Simulation summary

Formula  Symmetry  Case  Theory  Remark  Result
SnZrF6  P2/c  -  r2SCAN+rVV10  -  number of 2p electrons per fluorine atom in filled states 5.6; barycentre of the filled part of the F 2p band referenced to the valence band edge E_v -4.01 eV
AlGdO3 perovskite  Pnma  -  DFT (PBEsol)  -  second-order elastic constant C33 372 GPa; second-order elastic constant C44 135 GPa; second-order elastic constant C66 150 GPa
Ru3Nb2Ta  Pmma  -  r2SCAN meta-GGA  -  D(E_F) with spin-orbit interaction 0.34 per eV per atom; SOC-corrected cohesive energy 6.77 eV atom⁻¹
MgCa5Te5S  Cm  +1.5% biaxial strain in the (100) plane  vdW-DF-cx  -  calculated bandgap 1.8 eV
beta-Ag2Se  -  -  PET-OMAD-S (machine-learned potential)  without LO-TO splitting  highest-frequency Γ mode without LO–TO splitting 186 cm^-1
RuZr4Hf  C2/m  -  r2SCAN meta-GGA  -  C_abs/V of a small sphere in water (400–700 nm) 12 μm²/μm³; C_abs/V of a small sphere in water (700–1350 nm) 4.4 μm²/μm³
InAu2Pd5  I4/mmm  -  r2SCAN meta-GGA  -  ω_p (E ∥ a) 4.6 eV; ω_p (E ∥ c) 3.6 eV
Nb3CuRh2  C2/m  -  HSE06 hybrid DFT  -  mean atomic volume 15 Å³ per atom